Simulation summary

When Ge₄Li₄Lu₃Pt₄Y [No. 215] is calculated with DFT-HSE06, the unit cell volume is 266.7 Å³ and the number of atoms in the cell is 16. When AlPRb [No. 12] is calculated with DFT-HSE06, the conventional cell volume is 311.7 Å³ and the number of atoms in the cell is 12. When NiAs-type scandium monotelluride [No. 194] is calculated with DFT-HSE06, the unit-cell volume is 101.4 Å³ and the number of atoms in the cell is 4. We ran HSE12s+SOC on MgNb₂O₆ (magnesium metaniobate) [No. 12] (remark: doubtful: the cells may differ in a second way, such as a distortion that only some of them made, so their differences needn't come from the stated change) and found that its volume of the conventional unit cell is 219.1 Å³ and its number of formula units Z is 2. We ran DFT-r2SCAN on Ba₂BiLuO₆ [No. 148] and found that its volume of the unit cell (hexagonal axes) is 465.0 Å³ and its number of atoms in the cell is 30. We ran DFT-r2SCAN on CsTlCl₃ (cesium thallium trichloride) [No. 225] and found that its unit-cell volume (40 atoms) is 1390 Å³ and its volume per atom is 34.76 Å³. We ran DFT-r2SCAN on AlMoO₄ [No. 65] and found that its unit cell volume is 118.7 Å³ and its number of formula units Z is 2. We ran DFT-r2SCAN on CaCO₃ (calcium carbonate) [No. 62] and found that its unit-cell volume is 206.4 Å³ and its number of atoms in the cell is 20. We ran SevenNet-l3i5 (machine-learned potential) on GaOSc₃ [No. 221] and found that its volume of the unit cell is 82.01 Å³ and its number of formula units Z is 1. We ran LAK on Al₆ScTi [No. 225] and found that its cell volume is 524.9 Å³ and its number of atoms in the cell is 32. We ran r2SCAN+rVV10 on C₈F₈N₈PoS₇Sn₈ [No. 8] and found that its cell volume (80 atoms) is 1602 Å³. When rocksalt titanium(IV) carbide is calculated with DFT (LDA), the conventional cell volume (8 atoms) is 77.41 Å³. We ran r2SCAN+rVV10 on Ag17Te2 [P-1] and found that its cell volume V (19 atoms) is 370.3 Å³. When InBr (indium monobromide) [No. 63] is calculated with PET-MAD-S 1.6 (machine-learned potential), the volume of the unit cell is 259.6 Å³ and the number of formula units Z is 4. When In2HfCl2Br4 [C2/m] is calculated with PET-OMAD-S (machine-learned potential), the unit-cell volume is 533.4 Å³ and the number of atoms in the cell is 18. We ran DFT-r2SCAN on Ba3InO [Pm-3m] and found that its unit cell volume is 166.7 Å³, its number of atoms in the cell is 5 and its volume per atom is 33.34 Å³.